First-principles data

With MS2, we obtain for CuPtW (space group P4/nmm) a near-Fermi-level density of states (DOS, window half-width ≈ 0.4 eV) of 0.426 states/eV per atom.
Calculations on a neutral Ga vacancy (next to 3 Al and 9 Ga) in AgGa3Al (space group P63mc) (40-atom cell) with DFT-PBEsol yield a near-Fermi-level density of states (DOS, window half-width ≈ 0.4 eV) of 0.357 states/eV per atom.
With DFT-PBEsol, we obtain for Cu3LaO4 (space group Pm-3n) (at 12 gigapascals) a near-Fermi-level density of states (DOS, window half-width ≈ 0.4 eV) of 0.382 states/eV per atom.
With AM05, we obtain for Ta3Ru (space group Pm-3n) a near-Fermi-level density of states (DOS, window half-width ≈ 0.4 eV) of 0.634 states/eV per atom.
Calculations on In3N2Sb (space group P31m) (under uniaxial strain of -1% in the [0001] direction) with DFT-PBEsol yield a near-Fermi-level density of states (DOS, window half-width ≈ 0.4 eV) of 0.219 states/eV per atom, an elastic strain energy of 0.645 meV atom⁻¹ and a uniaxial stress (tension positive) of -1.084 GPa.
With DFT-PBEsol, we obtain for a substitutional bismuth impurity at the tin site (Bi_{Sn}) (next to 4 Ge) in ordered Sn0.25Si0.25Ge0.5 (space group P3m1) (dopant: Bi, 25%) a near-Fermi-level density of states (DOS, window half-width ≈ 0.4 eV) of 0.226 states/eV per atom.
Calculations on GaV4C3 (space group P6_3/mmc) with vdW-DF-cx yield a near-Fermi-level density of states (DOS, window half-width ≈ 0.4 eV) of 0.428 states/eV per atom.
With DFT-HSE06, we obtain for CaYS2 (space group C2/m) a near-Fermi-level density of states (DOS, window half-width ≈ 0.4 eV) of 0.301 states/eV per atom, a Voigt–Reuss–Hill shear modulus of 52.63 GPa, a VRH-averaged elastic modulus E of 129.0 GPa, a VRH Poisson's ratio of 0.226, a vL (polycrystal) of 6.345 km s⁻¹ and a polycrystalline shear wave velocity of 3.777 km s⁻¹.
With r2SCAN+rVV10, we obtain for As substituting for Se in Nb3WSeTe7 (space group Cm) (1 in 4) (remark: doubtful: the cells may differ in a second way, such as a distortion that only some of them made, so their differences needn't come from the stated change) a near-Fermi-level density of states (DOS, window half-width ≈ 0.4 eV) of 0.590 states/eV per atom.
With r2SCAN+rVV10, we obtain for Ba3Ta2CrO9 (space group P-3m1) (+2% uniaxial strain along [0001], other dimensions held) a near-Fermi-level density of states (DOS, window half-width ≈ 0.4 eV) of 0.150 states/eV per atom, a spin polarization near EF of -59.12 %, a maximum atom-resolved spin moment of 2.322 μ_B, an elastic strain energy of 5.158 meV atom⁻¹ and a uniaxial stress (tension positive) of 6.146 GPa.
Calculations on Pb3SnZn2Rh8Fe2 (space group I4/mmm) (under uniaxial strain of -0.8% in the [001] direction) with HSE12s (remark: doubtful: the cells may be in different spin or electronic states, so their differences needn't come from the stated change) yield a near-Fermi-level density of states (DOS, window half-width ≈ 0.4 eV) of 0.236 states/eV per atom, a spin polarization near EF of -4.51 % and a maximum atom-resolved spin moment of 3.638 μ_B.
Calculations on a substitutional nitrogen impurity at the boron site (N_{B}) in AlRh5Mg2B2 (space group P4/mbm) (1 out of 8) with DFT-r2SCAN yield a near-Fermi-level density of states (DOS, window half-width ≈ 0.4 eV) of 0.251 states/eV per atom.
Calculations on a neutral beryllium-on-niobium antisite (Be_{Nb}) in NbBe12 (space group I4/mmm) (supercell size: 52 atoms) with MS-PBEl yield a near-Fermi-level density of states (DOS, window half-width ≈ 0.4 eV) of 0.172 states/eV per atom.
Calculations on Sn8PdAgNi4 (space group C2/m) (under biaxial strain of -1% in the (001) plane) with HISS yield a near-Fermi-level density of states (DOS, window half-width ≈ 0.4 eV) of 0.246 states/eV per atom, an elastic strain energy of 2.242 meV atom⁻¹ and a mean biaxial stress (tension positive) of -1.938 GPa.
Calculations on InPd12Zr3 (space group P4/mmm) with r2SCAN+SOC yield a near-Fermi-level density of states (DOS, window half-width ≈ 0.4 eV) of 0.157 states/eV per atom.
With DFT-PBEsol, we obtain for Au2Y2Te (space group Amm2) a near-Fermi-level density of states (DOS, window half-width ≈ 0.4 eV) of 0.831 states/eV per atom and a Γ-point frequency of the computational cell's topmost phonon branch of 185.0 cm⁻¹.
Calculations on FeMnB2 (space group Amm2) with r2SCAN+rVV10 yield a near-Fermi-level density of states (DOS, window half-width ≈ 0.4 eV) of 0.352 states/eV per atom, a spin polarization near EF of -14.61 % and a maximum atom-resolved spin moment of 2.538 μ_B.
Calculations on ordered SnS1.2Te0.8 (space group P3m1) (under biaxial strain of +0.8% in the (0001) plane) with rev-vdW-DF2 yield a near-Fermi-level density of states (DOS, window half-width ≈ 0.4 eV) of 0.398 states/eV per atom and a mean biaxial stress (tension positive) of 0.678 GPa.
Calculations on AgCo4Ta (space group F-43m) with DFT (LDA) yield a near-Fermi-level density of states (DOS, window half-width ≈ 0.4 eV) of 1.448 states/eV per atom, a spin polarization near EF of -28.12 % and a maximum atom-resolved spin moment of 0.421 μ_B.
Calculations on Al4Ru5Co3Ta4 (space group P-43m) with DFT-HSE06 yield a near-Fermi-level density of states (DOS, window half-width ≈ 0.4 eV) of 0.188 states/eV per atom, a spin polarization near EF of 98.64 % and a maximum atom-resolved spin moment of 1.516 μ_B.
Calculations on Cu9Sn2Sb (space group C2/m) with DFT-HSE06 yield a near-Fermi-level density of states (DOS, window half-width ≈ 0.4 eV) of 0.203 states/eV per atom.
With DFT-r2SCAN, we obtain for neutral interstitial nitrogen (N_{i}) in VTi6Sb2 (space group P-62m) (supercell size: 27 atoms) a near-Fermi-level density of states (DOS, window half-width ≈ 0.4 eV) of 0.907 states/eV per atom.
Calculations on ZnWSe4 (space group C2/c) (at 3 GPa) with rVV10 yield a near-Fermi-level density of states (DOS, window half-width ≈ 0.4 eV) of 0.358 states/eV per atom.
With r2SCAN+D3(BJ), we obtain for Mo3BaTe3 (space group P6_3/m) a near-Fermi-level density of states (DOS, window half-width ≈ 0.4 eV) of 0.501 states/eV per atom.
Calculations on Y3PdAuAgIn3 (space group P3) with DFT-PBEsol yield a near-Fermi-level density of states (DOS, window half-width ≈ 0.4 eV) of 0.453 states/eV per atom.
Calculations on CuMo (space group P4/mmm) with DFT-PBEsol yield a near-Fermi-level density of states (DOS, window half-width ≈ 0.4 eV) of 0.661 states/eV per atom.
With DFT-HSE06, we obtain for a substitutional gallium impurity at the silicon site (Ga_{Si}) (site 1 of 3) in Mo2Ti3Si3C8 (space group P3m1) (dopant: Ga, 16.7%) a near-Fermi-level density of states (DOS, window half-width ≈ 0.4 eV) of 0.248 states/eV per atom.
With DFT-HSE06, we obtain for Ag8La2SrBa (space group Immm) a near-Fermi-level density of states (DOS, window half-width ≈ 0.4 eV) of 0.553 states/eV per atom.
With DFT-PBEsol, we obtain for Y8CoAg2 (space group C2/m) (-0.75% uniaxial strain along [001]) a near-Fermi-level density of states (DOS, window half-width ≈ 0.4 eV) of 0.982 states/eV per atom, an elastic strain energy of 0.278 meV atom⁻¹ and a uniaxial stress (tension positive) of -0.457 GPa.
Calculations on Ba2LaO3 (space group C2/m) with DFT-PBEsol yield a near-Fermi-level density of states (DOS, window half-width ≈ 0.4 eV) of 0.263 states/eV per atom.
Calculations on a substitutional cadmium impurity at the zinc site (Cd_{Zn}) in Zn3Cu4 (space group R-3) (1 out of 12) with DFT-r2SCAN yield a near-Fermi-level density of states (DOS, window half-width ≈ 0.4 eV) of 0.265 states/eV per atom.
Calculations on CrVB2 (space group Amm2) ((3+3) SL) with DFT-PBEsol yield a near-Fermi-level density of states (DOS, window half-width ≈ 0.4 eV) of 0.525 states/eV per atom.